{"compound": "Ca3Cr2Si3O12", "space_group": "Ia-3d, #230", "method": "LAK", "C33 [GPa]": 314, "C44 [GPa]": 87.7, "C66 [GPa]": 87.7, "experiment": "C44 = 84 GPa (uvarovite, garnet, single crystal, 298 K)"}
{"compound": "zinc-blende cadmium selenide", "method": "r2SCAN+rVV10", "C33 [GPa]": 64.6, "C44 [GPa]": 21.6, "C66 [GPa]": 21.6}
{"compound": "Pt2ZnGa2", "space_group": "P-3m1", "method": "HSE06 hybrid DFT", "C33 [GPa]": 285.3, "C44 [GPa]": 42.19, "Poisson's ratio (Hill)": 0.346, "longitudinal sound velocity vl (polycrystalline) [km s⁻¹]": 4.233, "transverse acoustic velocity vT in polycrystalline form [km s⁻¹]": 2.053, "elastic Debye temperature θD [K]": 270.9}
{"compound": "triclinic copper tungstate", "method": "LAK", "C33 [GPa]": 189, "C44 [GPa]": 76.2, "C66 [GPa]": 71.3}